First-principles data

[OFR2] fcc Ir: speed of sound for longitudinal waves = 5.55 km s⁻¹, shear sound velocity = 3.23 km s⁻¹, characteristic Debye temperature Θ = 440 K [measured: longitudinal speed of sound 5380 m/s (fcc, 293 K), transverse speed of sound 3050 m/s (fcc), Debye temperature 425 K (fcc, 0 K)]